Simulation summary

| formula | symmetry | case | functional | result |
|---|---|---|---|---|
| Ti3Ir2Au3 | P-62m | - | DFT (r2SCAN) | CIELAB lightness 78; a* -1; b* coordinate in CIELAB colour space 3; metric chroma C*_ab 3 |
| C10H34N4Rb2O22P4 | P-1 | - | rVV10 | mean atomic volume 9.6 A^3/atom |
| Y4Ag3In | R-3m | - | DFT (r2SCAN) | elastic shear modulus 25.8 GPa; Young modulus 68.9 GPa; Poisson's ratio 0.33; ρ 6.70 g cm⁻³; bulk modulus under hydrostatic loading 69.2 GPa; universal anisotropy index (5G_V/G_R + K_V/K_R − 6) 0.82 |
| Sc2FeCo3 | R-3m | +1.6% biaxial strain in the (0001) plane | DFT (r2SCAN) | density of states within about 0.2 eV of the Fermi energy 0.646 states/eV per atom; degree of spin polarisation around E_F -47.23 %; maximum local spin moment 2.655 μB |
| TiMn2Ga4 | I4/mmm | - | DFT (r2SCAN) | ε″ (interband, 0.5 eV) 41; ε″ (interband, 0.75 eV) 37; ε″ (interband, 1 eV) 29; ε″ (interband, 1.25 eV) 24; ε″ (interband, 1.5 eV) 20; ε″ (interband, 2 eV) 19 |
| P21/c La2Si2O7(001) on P-3m1 Nd2O2Se(0001) | - | - | r²SCAN+rVV10 | interface separation energy 1.07 J m-2; shortest interatomic distance across the interface 2.17 angstrom; interface dipole (ID) -0.58 eV |
| Mg6In2N | Fm-3m | - | DFT (r2SCAN) | 1D u_rms(Mg) at 298 K 0.108 angstrom; 1D u_rms(In) at 298 K 0.103 angstrom; 1D u_rms(N) at 298 K 0.092 angstrom |
| Cs2CaInSb2 | Ibam | - | r²SCAN+rVV10 | T_vis of a 10 nm film 49 %; spectral width of the indefinite-permittivity range 0.40 eV; average interband ε₂ between 800 and 2500 nm 3.9 |
| Mn2Fe5Co | P4mm | - | hybrid DFT (HSE06) | density of states within about 0.2 eV of the Fermi energy 0.456 states/eV per atom; degree of spin polarisation around E_F -64.05 %; maximum local spin moment 3.383 μB |
| 2-MnP4 | P-1 | +2% biaxial strain in the (010) plane, other dimensions held | hybrid DFT (HSE06) | wavenumber of the lowest-lying optical phonon at the Brillouin zone centre (negative if imaginary) 176.1 cm-1 |
| SrMg2AgSi | I4mm | - | SevenNet-0 (machine-learned potential) | bulk modulus B 40 GPa |
| LaY3Hf4O14 | R-3m | - | DFT (r2SCAN) | calculated direct band gap 4.196 eV |
| BaAgSi2 | Cmcm | - | DFT (r2SCAN) | ε″ (interband, 0.5 eV) 35; ε″ (interband, 0.75 eV) 28; ε″ (interband, 1 eV) 17; ε″ (interband, 1.25 eV) 16; ε″ (interband, 1.5 eV) 15; ε″ (interband, 2 eV) 12 |
| half-Heusler HfNiSn | F-43m | (210) facet, no spin | DFT (r2SCAN) | E_surf 2.20 J m-2 |
| FrBr2 | I4/mmm | - | r²SCAN+rVV10 | energy offset between the first and second valence bands 0.14 eV |
| Ag2MnSnBr6 | R-3 | - | r²SCAN+U+rVV10 | net magnetization 0.00 Bohr magnetons per atom |